[HSE06 hybrid DFT] Ba3ThSe5S2 (space group #44), N_S defect: transition level above valence band (+1/0) = 0.34 eV, transition level below conduction band (+1/0) = 2.14 eV, transition level above valence band (0/-1) = 1.22 eV, transition level below conduction band (0/-1) = 1.27 eV
[r2SCAN meta-GGA] KPuSn2F8 (space group #2): magnetic moment = 0.42 μB per atom
[r2SCAN+rVV10] In2Se3-oct on Bi2Te2S: binding energy = 14.46 meV/Å², spacing = 3.469 Å
[r2SCAN meta-GGA] Ba2InZrO6 (space group #123): wavelength (dip in reflectance) = 680 nm, reflectance (dip in reflectance) = 1 %
[HSE06 hybrid DFT] TlGaSe2 (space group I4/mcm): theoretical band gap = 1.03 eV; vs experiment: TlGaSe2 (C2/c): band gap 1.93 eV (indirect)
[r2SCAN meta-GGA] brianite (Na2CaMg(PO4)2): theoretical least direct gap = 6.12 eV
[r2SCAN meta-GGA] tungsten/cadmium sulfide (000-1) interface: interface energy = 1.23 J/m²
[r2SCAN shifted to the HSE06 gap] CaPtF5 (space group #15): refractive index at 589 nm (perpendicular to the bc plane) = 1.58, refractive index at 589 nm (along b) = 1.60, refractive index at 589 nm (along c) = 2.43
[r2SCAN meta-GGA] La2YSn (space group #123): mean interband ε2 from 800 to 2500 nm = 40
[r2SCAN with HSE06 band edges] Y4Al2O9 (space group #14), F_O defect, crystallographic site 4e at (0.08, 0.51, 0.39), synthesis conditions most favoring the defect: formation energy with Fermi level at valence band top (charge +1) = -4.21 eV, formation energy with Fermi level at valence band top (charge -1) = 7.04 eV
[r2SCAN meta-GGA] AlN (space group P63mc), Zn migration by the interstitial mechanism, wurtzite, charge 0: migration barrier (within the (0 0 1) plane) = 0.40 eV, upper bound on the migration barrier (in all three dimensions) = 2.04 eV
[r2SCAN + SOC] LaZn3As3 (space group #40): r2SCAN gap with the coupling = 0.45 eV
[r2SCAN meta-GGA] MgAg3ZnAl (space group #63): bulk modulus = 92 GPa
[r2SCAN + SOC] Ba(PF6)2 (space group #115): valence spin splitting = 0.00 meV, conduction spin splitting = 0.00 meV
[r2SCAN+rVV10] SrMg5Bi4 (space group #164): rms displacement along one axis at 298 K (Sr) = 0.116 Å, rms displacement along one axis at 298 K (Mg) = 0.136 Å, rms displacement along one axis at 298 K (Bi) = 0.115 Å
[r2SCAN meta-GGA] Sr3PtCu (space group #11) (remark: metallic, and in good metals electrons carry most of the heat): bulk over shear modulus = 1.87, longitudinal sound speed = 2.91 km/s, transverse sound speed = 1.63 km/s, mean sound speed = 1.81 km/s, Debye temperature = 168 K, minimum lattice thermal conductivity = 0.33 W/(m K)
[r2SCAN+rVV10] HgAsP (space group #160): electron mass (in the ab plane) = 0.19 m_e, electron mass (along c) = 0.27 m_e
[HSE06 + SOC] Na3B3O4(OH)4 (space group #9), electrons in the conduction band: highest power factor over relaxation time (300 K) = 3.1 ×10¹⁰ W/(m K² s), highest power factor over relaxation time (600 K) = 8.7 ×10¹⁰ W/(m K² s), highest power factor over relaxation time (900 K) = 16 ×10¹⁰ W/(m K² s)
[r2SCAN meta-GGA] YFeAl11 (space group #12): magnetic moment = 0.00 μB per atom
[HSE06 + SOC] BaYGe4N7 (space group #186), mobile holes (h⁺): Seebeck coefficient at 600 K (doping 1e+18 per cm³) = 766 μV/K, Seebeck coefficient at 600 K (doping 1e+19 per cm³) = 568 μV/K, Seebeck coefficient at 600 K (doping 1e+20 per cm³) = 369 μV/K, Seebeck coefficient at 600 K (doping 1e+21 per cm³) = 171 μV/K
[r2SCAN+rVV10] BaVF6 (space group #166): magnetic moment = 0.12 μB per atom
[r2SCAN meta-GGA] Rb2In2(Te4O10)(TeO3)2 (space group #2): energy above hull = 0.0 meV/atom, cohesive energy = 3.90 eV/atom, density = 5.11 g/cm³, formation energy with spin-orbit coupling = -1.378 eV/atom
[r2SCAN meta-GGA] (110) BiCu3S4 surface (space group #121), BiCuS2 termination above S: work function = 4.88 eV
[r2SCAN+rVV10] P42/mnm iridium oxide (110) on P63/mmc beryllium(10-11), fit 4: work of separation = 3.86 J/m², shortest distance across = 1.54 Å, contact potential = 0.894 eV